Calculated properties

Within r²SCAN+rVV10, amorphous SiCO (atomic ratio Si:C:O = 71:23:6, ρ = 2.424 g/cm³) (remark: a learned potential made the glass) is found to have a Cahill-Pohl minimum thermal conductivity at 300 K of 1.2 W/(m K), a Cahill-Pohl minimum thermal conductivity at high temperature of 1.6 W/(m K), a longitudinal speed of sound of 8.12 km/s and a transverse speed of sound of 5.00 km/s. amorphous Ta–Nb–Bi–O (16.7 at.% Ta, 8.9 at.% Nb, 4.2 at.% Bi and 70.2 at.% O) was studied in r²SCAN+rVV10 (remark: a learned potential made the glass), where its Cahill-Pohl minimum thermal conductivity at 300 K equals 0.70 W/(m K), its Cahill-Pohl minimum thermal conductivity at high temperature equals 0.74 W/(m K), its longitudinal speed of sound equals 3.79 km/s and its transverse speed of sound equals 2.08 km/s. amorphous Hf56La44 oxide was studied in r²SCAN+rVV10 (remark: a learned potential made the glass), where its Cahill-Pohl minimum thermal conductivity at 300 K equals 0.77 W/(m K), its Cahill-Pohl minimum thermal conductivity at high temperature equals 0.83 W/(m K), its longitudinal speed of sound equals 4.32 km/s and its transverse speed of sound equals 2.24 km/s. amorphous GeSbSe (atomic ratio Ge:Sb:Se = 47:19:34) was studied in r²SCAN+rVV10 (remark: a learned potential made the glass; its conductivities tend to be high), where its Cahill-Pohl minimum thermal conductivity at 300 K equals 0.38 W/(m K), its Cahill-Pohl minimum thermal conductivity at high temperature equals 0.39 W/(m K), its longitudinal speed of sound equals 3.01 km/s and its transverse speed of sound equals 1.70 km/s. Within r²SCAN+rVV10, amorphous Nb–Ta–Hf–O (15.6 at.% Nb, 10.7 at.% Ta, 2.6 at.% Hf and 71.1 at.% O) (remark: a learned potential made the glass) is found to have a Cahill-Pohl minimum thermal conductivity at 300 K of 0.77 W/(m K), a Cahill-Pohl minimum thermal conductivity at high temperature of 0.83 W/(m K), a longitudinal speed of sound of 4.18 km/s and a transverse speed of sound of 2.33 km/s. Within r²SCAN+rVV10, amorphous B–P–Al–O (21.6 at.% B, 8.4 at.% P, 6.6 at.% Al and 63.4 at.% O) (remark: a learned potential made the glass) is found to have a Cahill-Pohl minimum thermal conductivity at 300 K of 0.95 W/(m K), a Cahill-Pohl minimum thermal conductivity at high temperature of 1.1 W/(m K), a longitudinal speed of sound of 4.79 km/s and a transverse speed of sound of 2.81 km/s. amorphous SnGaTe (atomic ratio Sn:Ga:Te = 24:22:54) was studied in r²SCAN+rVV10 (remark: a learned potential made the glass; its conductivities tend to be high), where its Cahill-Pohl minimum thermal conductivity at 300 K equals 0.28 W/(m K), its Cahill-Pohl minimum thermal conductivity at high temperature equals 0.28 W/(m K), its longitudinal speed of sound equals 2.50 km/s and its transverse speed of sound equals 1.37 km/s. Within r²SCAN+rVV10, amorphous Hf–Sc–O (23.6 at.% Hf, 11.6 at.% Sc and 64.7 at.% O) (remark: a learned potential made the glass) is found to have a Cahill-Pohl minimum thermal conductivity at 300 K of 0.96 W/(m K), a Cahill-Pohl minimum thermal conductivity at high temperature of 1.1 W/(m K), a longitudinal speed of sound of 5.02 km/s and a transverse speed of sound of 2.59 km/s. Within r²SCAN+rVV10, amorphous AsS (remark: a learned potential made the glass; its conductivities tend to be high) is found to have a Cahill-Pohl minimum thermal conductivity at 300 K of 0.32 W/(m K), a Cahill-Pohl minimum thermal conductivity at high temperature of 0.32 W/(m K), a longitudinal speed of sound of 2.50 km/s and a transverse speed of sound of 1.33 km/s. Within r²SCAN+rVV10, amorphous Ge49Sb15S36 (remark: a learned potential made the glass; its conductivities tend to be high) is found to have a Cahill-Pohl minimum thermal conductivity at 300 K of 0.47 W/(m K), a Cahill-Pohl minimum thermal conductivity at high temperature of 0.48 W/(m K), a longitudinal speed of sound of 3.44 km/s and a transverse speed of sound of 1.97 km/s. amorphous Zr–Hf–O (29 at.% Zr, 4.3 at.% Hf and 66.7 at.% O) was studied in r²SCAN+rVV10 (remark: a learned potential made the glass), where its Cahill-Pohl minimum thermal conductivity at 300 K equals 1.0 W/(m K), its Cahill-Pohl minimum thermal conductivity at high temperature equals 1.2 W/(m K), its longitudinal speed of sound equals 5.74 km/s and its transverse speed of sound equals 2.90 km/s. Within r²SCAN+rVV10, amorphous Ti51Al31Nb18 oxide (remark: a learned potential made the glass) is found to have a Cahill-Pohl minimum thermal conductivity at 300 K of 1.2 W/(m K), a Cahill-Pohl minimum thermal conductivity at high temperature of 1.5 W/(m K), a longitudinal speed of sound of 6.64 km/s and a transverse speed of sound of 3.53 km/s. Within r²SCAN+rVV10, amorphous Si–La–O (23.6 at.% Si, 11.6 at.% La and 64.7 at.% O) (remark: a learned potential made the glass) is found to have a Cahill-Pohl minimum thermal conductivity at 300 K of 0.89 W/(m K), a Cahill-Pohl minimum thermal conductivity at high temperature of 0.98 W/(m K), a longitudinal speed of sound of 4.89 km/s and a transverse speed of sound of 2.70 km/s. Within r²SCAN+rVV10, amorphous Al–Sc–O–N (35.3 at.% Al, 6.2 at.% Sc, 50.9 at.% O and 7.6 at.% N) (remark: a learned potential made the glass) is found to have a Cahill-Pohl minimum thermal conductivity at 300 K of 1.4 W/(m K), a Cahill-Pohl minimum thermal conductivity at high temperature of 1.8 W/(m K), a longitudinal speed of sound of 7.79 km/s and a transverse speed of sound of 4.26 km/s. amorphous Al56P24Si13La7 oxide was studied in r²SCAN+rVV10 (remark: a learned potential made the glass), where its Cahill-Pohl minimum thermal conductivity at 300 K equals 1.1 W/(m K), its Cahill-Pohl minimum thermal conductivity at high temperature equals 1.3 W/(m K), its longitudinal speed of sound equals 6.17 km/s and its transverse speed of sound equals 3.41 km/s. Within r²SCAN+rVV10, amorphous Sn–Ga–In–O (27.3 at.% Sn, 4.5 at.% Ga, 2.8 at.% In and 65.5 at.% O) (remark: a learned potential made the glass) is found to have a Cahill-Pohl minimum thermal conductivity at 300 K of 0.99 W/(m K), a Cahill-Pohl minimum thermal conductivity at high temperature of 1.1 W/(m K), a longitudinal speed of sound of 5.34 km/s and a transverse speed of sound of 2.77 km/s. amorphous Hf–Ta–Si–O (19.9 at.% Hf, 7.1 at.% Ta, 5.1 at.% Si and 67.8 at.% O) was studied in r²SCAN+rVV10 (remark: a learned potential made the glass), where its Cahill-Pohl minimum thermal conductivity at 300 K equals 0.87 W/(m K), its Cahill-Pohl minimum thermal conductivity at high temperature equals 0.96 W/(m K), its longitudinal speed of sound equals 4.55 km/s and its transverse speed of sound equals 2.38 km/s. Within r²SCAN+rVV10, amorphous As30Ge24Te46 (remark: a learned potential made the glass; its conductivities tend to be high) is found to have a Cahill-Pohl minimum thermal conductivity at 300 K of 0.27 W/(m K), a Cahill-Pohl minimum thermal conductivity at high temperature of 0.27 W/(m K), a longitudinal speed of sound of 2.35 km/s and a transverse speed of sound of 1.28 km/s. Within r²SCAN+rVV10, amorphous Ga40Sn36Zn24 oxide (remark: a learned potential made the glass) is found to have a Cahill-Pohl minimum thermal conductivity at 300 K of 0.99 W/(m K), a Cahill-Pohl minimum thermal conductivity at high temperature of 1.1 W/(m K), a longitudinal speed of sound of 5.27 km/s and a transverse speed of sound of 2.73 km/s. Within r²SCAN+rVV10, amorphous SbSe (atomic ratio Sb:Se = 28:72) (remark: a learned potential made the glass; its conductivities tend to be high) is found to have a Cahill-Pohl minimum thermal conductivity at 300 K of 0.26 W/(m K), a Cahill-Pohl minimum thermal conductivity at high temperature of 0.26 W/(m K), a longitudinal speed of sound of 2.22 km/s and a transverse speed of sound of 1.18 km/s. amorphous Sn–Ga–In–O (26.1 at.% Sn, 5.6 at.% Ga, 3.1 at.% In and 65.2 at.% O) was studied in r²SCAN+rVV10 (remark: a learned potential made the glass), where its Cahill-Pohl minimum thermal conductivity at 300 K equals 0.94 W/(m K), its Cahill-Pohl minimum thermal conductivity at high temperature equals 1.1 W/(m K), its longitudinal speed of sound equals 5.18 km/s and its transverse speed of sound equals 2.68 km/s. Within r²SCAN+rVV10, amorphous Hf–Ta–O (22.2 at.% Hf, 9.5 at.% Ta and 68.3 at.% O) (remark: a learned potential made the glass) is found to have a Cahill-Pohl minimum thermal conductivity at 300 K of 0.87 W/(m K), a Cahill-Pohl minimum thermal conductivity at high temperature of 0.95 W/(m K), a longitudinal speed of sound of 4.57 km/s and a transverse speed of sound of 2.39 km/s. amorphous C85Si15 at 2.808 g/cm³ was studied in r²SCAN+rVV10 (remark: a learned potential made the glass), where its Cahill-Pohl minimum thermal conductivity at 300 K equals 1.8 W/(m K), its Cahill-Pohl minimum thermal conductivity at high temperature equals 3.6 W/(m K), its longitudinal speed of sound equals 12.4 km/s and its transverse speed of sound equals 7.37 km/s. amorphous Hf–Si–Zr–Mg–O (16.2 at.% Hf, 10.7 at.% Si, 4.5 at.% Zr, 3.1 at.% Mg and 65.6 at.% O) was studied in r²SCAN+rVV10 (remark: a learned potential made the glass), where its Cahill-Pohl minimum thermal conductivity at 300 K equals 0.97 W/(m K), its Cahill-Pohl minimum thermal conductivity at high temperature equals 1.1 W/(m K), its longitudinal speed of sound equals 5.00 km/s and its transverse speed of sound equals 2.71 km/s. Within r²SCAN+rVV10, amorphous Ta56W25Ge19 oxide (remark: a learned potential made the glass) is found to have a Cahill-Pohl minimum thermal conductivity at 300 K of 0.67 W/(m K), a Cahill-Pohl minimum thermal conductivity at high temperature of 0.71 W/(m K), a longitudinal speed of sound of 3.63 km/s and a transverse speed of sound of 2.04 km/s. Within r²SCAN+rVV10, amorphous In53Ga28Sn12Hf7 oxide (remark: a learned potential made the glass) is found to have a Cahill-Pohl minimum thermal conductivity at 300 K of 0.93 W/(m K), a Cahill-Pohl minimum thermal conductivity at high temperature of 1.0 W/(m K), a longitudinal speed of sound of 5.01 km/s and a transverse speed of sound of 2.59 km/s. amorphous Sn–Zn–Ga–O (25.4 at.% Sn, 9.2 at.% Zn, 2.2 at.% Ga and 63.2 at.% O) was studied in r²SCAN+rVV10 (remark: a learned potential made the glass), where its Cahill-Pohl minimum thermal conductivity at 300 K equals 0.98 W/(m K), its Cahill-Pohl minimum thermal conductivity at high temperature equals 1.1 W/(m K), its longitudinal speed of sound equals 5.30 km/s and its transverse speed of sound equals 2.70 km/s. Within r²SCAN+rVV10, amorphous Si–O–N (38.6 at.% Si, 30.1 at.% O and 31.3 at.% N) (remark: a learned potential made the glass) is found to have a Cahill-Pohl minimum thermal conductivity at 300 K of 1.4 W/(m K), a Cahill-Pohl minimum thermal conductivity at high temperature of 1.9 W/(m K), a longitudinal speed of sound of 8.15 km/s and a transverse speed of sound of 4.82 km/s. amorphous Si–Al–Ca–O (20 at.% Si, 12.2 at.% Al, 4.8 at.% Ca and 63 at.% O) was studied in r²SCAN+rVV10 (remark: a learned potential made the glass; the cells have voids), where its Cahill-Pohl minimum thermal conductivity at 300 K equals 1.1 W/(m K), its Cahill-Pohl minimum thermal conductivity at high temperature equals 1.2 W/(m K), its longitudinal speed of sound equals 5.88 km/s and its transverse speed of sound equals 3.48 km/s. amorphous Sb39Ge17Te44 was studied in r²SCAN+rVV10 (remark: a learned potential made the glass; its conductivities tend to be high), where its Cahill-Pohl minimum thermal conductivity at 300 K equals 0.26 W/(m K), its Cahill-Pohl minimum thermal conductivity at high temperature equals 0.27 W/(m K), its longitudinal speed of sound equals 2.38 km/s and its transverse speed of sound equals 1.29 km/s. amorphous Si–P–O (31.4 at.% Si, 1.7 at.% P and 66.9 at.% O) was studied in r²SCAN+rVV10 (remark: a learned potential made the glass), where its Cahill-Pohl minimum thermal conductivity at 300 K equals 1.0 W/(m K), its Cahill-Pohl minimum thermal conductivity at high temperature equals 1.1 W/(m K), its longitudinal speed of sound equals 5.69 km/s and its transverse speed of sound equals 3.34 km/s. Within r²SCAN+rVV10, amorphous As31Te50Se19 (remark: a learned potential made the glass; its conductivities tend to be high) is found to have a Cahill-Pohl minimum thermal conductivity at 300 K of 0.24 W/(m K), a Cahill-Pohl minimum thermal conductivity at high temperature of 0.25 W/(m K), a longitudinal speed of sound of 2.20 km/s and a transverse speed of sound of 1.16 km/s.